{"formula": "Bi5 O12 Sc2 Y1", "sg": "P1", "xc": "SevenNet-0 (machine-learned potential)", "unit cell volume [Å³]": 317.5, "number of atoms in the cell": 20}
{"formula": "Bi2Te3-type In2Te3", "sg": "R-3m", "xc": "BEEF-vdW", "unit cell volume (hexagonal axes, 15 atoms) [Å³]": 494.5}
{"formula": "Pb1 S1 Se1 Sn1", "sg": "C2/m", "xc": "r2SCAN", "conventional cell volume [Å³]": 431.6, "number of formula units Z": 4}
{"formula": "La2Al", "sg": "P-62m", "xc": "r2SCAN", "unit-cell volume (9 atoms) [Å³]": 290.2}
{"formula": "Al1 Mg1 Si1", "sg": "Pnma", "xc": "r2SCAN", "cell volume [Å³]": 210.1, "number of formula units Z": 4}
{"formula": "As1 C4 Hf5", "sg": "Immm", "xc": "HISS", "unit-cell volume [Å³]": 276.6, "number of formula units Z": 2, "volume per atom [Å³]": 13.83}
{"formula": "ordered Hf₀.₅Zr₀.₅TaSi", "sg": "I4mm", "xc": "r2SCAN", "unit cell volume (12 atoms) [Å³]": 215.2}
{"formula": "Bi3 Co1 O13 Os3", "sg": "Cm", "xc": "r2SCAN", "unit cell volume (Z = 2) [Å³]": 520.0, "volume per atom [Å³]": 13.00}
{"formula": "Al1 Ga2 In1 P4", "sg": "P-42m", "xc": "PBEsol", "unit cell volume [Å³]": 171.4, "number of formula units Z": 1}
{"formula": "Ge1 Se3 Tl2", "sg": "P-1", "xc": "r2SCAN+rVV10", "cell volume V (Z = 2) [Å³]": 348.0, "volume per atom [Å³]": 29.00}
{"formula": "Cd1 Cu2 Ge1 S2 Te2", "sg": "C2", "xc": "HSE06", "cell volume (16 atoms) [Å³]": 386.6}
{"formula": "As1 B5 N3 P1", "sg": "Imm2", "xc": "r2SCAN+SOC", "unit cell volume [Å³]": 166.5, "number of atoms in the cell": 20}